Calculated properties

Task: estimate the r2SCAN result for a pair made of a Be-for-Ga substitution and a Be-for-Ga substitution (Be_Ga–Be_Ga) in GaSb.
Answer: lowest energy found relative to the nearest pair (charge -2, 6.13 Å apart) -0.09 eV

Task: estimate the r2SCAN result for a pair made of substitutional Si and substitutional Si (Si_Ge–Si_Ge) in Ge.
Answer: lowest energy found relative to the nearest pair (charge 0, 4.01 Å apart) 0.01 eV, lowest energy found relative to the nearest pair (charge 0, 4.71 Å apart) 0.00 eV and lowest energy found relative to the nearest pair (charge 0, 5.68 Å apart) 0.00 eV

Q: What does r2SCAN give for a pair made of a Cl-for-O substitution and a Si-for-Al substitution (Cl_O–Si_Al) in sapphire (Al₂O₃)?
A: The lowest energy found relative to the nearest pair (charge +2, 3.22 Å apart) is 0.00 eV, the lowest energy found relative to the nearest pair (charge +2, 3.43 Å apart) is 0.00 eV, the lowest energy found relative to the nearest pair (charge +2, 3.56 Å apart) is -0.03 eV, the lowest energy found relative to the nearest pair (charge +2, 3.86 Å apart) is -0.03 eV, the lowest energy found relative to the nearest pair (charge +2, 4.16 Å apart) is -0.12 eV and the lowest energy found relative to the nearest pair (charge +2, 4.33 Å apart) is -0.20 eV.

Task: estimate the r2SCAN result for a pair made of a F-for-N substitution and a P-for-N substitution (F_N–P_N) in GaN.
Answer: lowest energy found relative to the nearest pair (charge +2, 4.5 Å apart) 0.11 eV

Q: What does r2SCAN give for a pair made of a Sr-for-Hf substitution and a W-for-Hf substitution (Sr_Hf–W_Hf) in m-HfO₂?
A: The lowest energy found relative to the nearest pair (charge 0, 4.54 Å apart) is 0.64 eV.

Task: estimate the r2SCAN result for a pair made of a S-for-As substitution and a S-for-As substitution (S_As–S_As) in GaAs.
Answer: lowest energy found relative to the nearest pair (charge +2, 5.67 Å apart) -0.10 eV

Task: estimate the r2SCAN result for a pair made of a Mo-for-W substitution and an O-for-S substitution (Mo_W–O_S) in tungstenite (WS₂) (P6₃/mmc).
Answer: lowest energy found relative to the nearest pair (charge 0, 3.96 Å apart) -0.04 eV, lowest energy found relative to the nearest pair (charge 0, 4.6 Å apart) -0.04 eV and lowest energy found relative to the nearest pair (charge 0, 5.06 Å apart) -0.05 eV

Q: What does r2SCAN give for a pair made of a B-for-C substitution and a Ga-for-Si substitution (B_C–Ga_Si) in 4H-SiC?
A: The lowest energy found relative to the nearest pair (charge -2, 3.61 Å apart) is -0.47 eV.